Calculations on CsYSnTe3 (P2_1/m) with r2SCAN+rVV10 yield a tin electric field gradient (Vzz) of -9.13 ×10²¹ V/m² and a quadrupole asymmetry parameter for tin of 0.41. With r2SCAN, we obtain for Ca3MgRh (C2/m) a lightness (L*) of 80, an a* (CIELAB colour) of 1, a b* (CIELAB color) of 3 and a C* (CIELAB color) of 3. Calculations on LiThB4C4 (P4/mnc) with r2SCAN yield a density of 5.23 g cm⁻³, a decomposition energy (negative if stable) of 118 meV per atom, an atomisation energy per atom of 6.57 eV per atom and a Fermi-level density of states of 0.11 per eV per atom. With r2SCAN+rVV10, we obtain for Cs2KScAs2 (Ibam) a mh* along c of 0.45 m0, a m*h,a of 1.4 m0 and an effective mass of holes in the b direction of 36 m0. Calculations on Cr3B4 (Immm) with r2SCAN yield a Cr RMS displacement per axis at 298 K of 0.054 Å and a B RMS displacement per axis at 298 K of 0.061 Å. Calculations on the (110) surface of K3O(NO2) (I4cm) (ending in O over K2O2N2, from the bulk band edges) with r2SCAN yield a surface IP of 2.84 eV. Calculations on Y2ScAu (Imm2) with PBEsol yield an average volume per atom of 24.8 Å³/atom. With r2SCAN + SOC, we obtain for InVF3 (C2/m) a m_orb(V) for M ∥ b of -0.025 μ_B. With r2SCAN, we obtain for Mg4RhPt3 (I4/mmm) a ħω_p of 5.71 eV, a √⟨v_F²⟩ of 9.77 ×10⁵ m/s, a ρ0λ product of 16.5 ×10⁻¹⁶ Ω m², a minimum plasma energy ħω_p of 5.68 eV, a max. plasma freq. of 5.77 eV and a ρλ product along the best axis of 15.5 ×10⁻¹⁶ Ω m². Calculations on a F_O center in Na2BeB2O5 (C2/c) (site 8f at 0.17 0.09 0.87, in the growth that favours it most) with r2SCAN with HSE06 band edges yield a formation energy ΔEf with the Fermi level at the center of the bandgap of 0.81 eV. Calculations on La3PdAl3Ge2 (P-62m) with r2SCAN yield an E_form of -0.80 eV per atom. With LDA, we obtain for CrPt6Sb (P4/mmm) a total magnetic moment per atom of 0.42 μB per atom. Calculations on V2P (P-62m) with r2SCAN yield an unscreened Drude ħω_p of 1.77 eV, an unscreened plasma energy (minimum over polarisation directions) of 1.46 eV, an energy of the lowest plasmon mode of 9.96 eV, a −Re(ε)/Im(ε) at a wavelength of 633 nm of 0.29, a fraction of incident sunlight absorbed by an opaque specimen of 37 % and a daylight transmittance of a 10 nm film of 18 %. Calculations on Ba2CaPt2 (Immm) with r2SCAN (remark: elastically unstable) yield a single-crystal elastic constant C11 of 70.4 GPa, a single-crystal elastic constant C12 of 37.8 GPa, a single-crystal elastic constant C13 of 28.4 GPa, a single-crystal elastic constant C22 of 74.9 GPa, a single-crystal elastic constant C23 of 11.5 GPa and a single-crystal elastic constant C33 of 37.6 GPa. Calculations on RbCuCl3 (C2/c) with r2SCAN + SOC yield a μ_orb of Cu (spins ∥ [0.88 0 1]) of 0.022 μ_B and a m_orb(Cu) for M ∥ b of 0.039 μ_B. With r2SCAN+rVV10, we obtain for VMoTe4 (Cm) an avg. Bader charge (V) of 1.05 e, an avg. Bader charge (Mo) of 0.57 e and an avg. Bader charge (Te) of -0.40 e. With r2SCAN-L, we obtain for WPt3Zn2 (P4/mmm) an E_form of -0.43 eV per atom. Calculations on K2Ce2MgSe6 (C2/m) with r2SCAN+rVV10 yield an n-type DOS effective mass of 28 m0, an effective density of states for electrons at T = 300 K of 3.8e+21 cm⁻³, an energy separation to the next conduction band of 0.00 eV, a hole mass of 2.8 m0, a m*_DOS,h of 6.9 m0 and a valence band effective density of states Nv at 300 K of 4.5e+20 cm⁻³. With r2SCAN, we obtain for Y(SeO3)2 (P2_1/c) a total magnetic moment per atom of 0.00 μB per atom. Calculations on Pd2InSi (Pmmn) with r2SCAN yield a single-crystal elastic constant C44 of 60.4 GPa, a single-crystal elastic constant C55 of 39.8 GPa and a single-crystal elastic constant C66 of 74.6 GPa. Calculations on SmRhSn (P-62m) with r2SCAN yield a samarium 5d occupation number per atom of 2.2, a normalized first moment of the occupied Sm 5d projected density of states about EF of -2.26 eV, a rhodium 4d occupation number per atom of 8.4, a normalized first moment of the occupied Rh 4d projected density of states about EF of -2.22 eV, a tin 5s occupation number per atom of 1.3 and a normalized first moment of the occupied Sn 5s projected density of states about EF of -7.65 eV. Calculations on Ca2Ge2Bi (Cmmm) with r2SCAN+rVV10 yield an interband ε2 at 0.5 eV of 30, an interband ε2 at 0.75 eV of 19, an interband ε2 at 1 eV of 15, an interband ε2 at 1.25 eV of 13, an interband ε2 at 1.5 eV of 12 and an interband ε2 at 2 eV of 12. With r2SCAN, we obtain for Ir2Zn (Cm) an iridium 5d occupation number per atom of 8.0, a normalized first moment of the occupied Ir 5d projected density of states about EF of -3.46 eV, a zinc 3d occupation number per atom of 10 and a normalized first moment of the occupied Zn 3d projected density of states about EF of -7.48 eV. With r2SCAN, we obtain for Rb3AgCd2F9 (P-3m1) a mean atoms-in-molecules (AIM) basin volume for Rb of 25.5 Å3, a mean atoms-in-molecules (AIM) basin volume for Ag of 14.6 Å3, a mean atoms-in-molecules (AIM) basin volume for Cd of 13.6 Å3 and a mean atoms-in-molecules (AIM) basin volume for F of 15.3 Å3.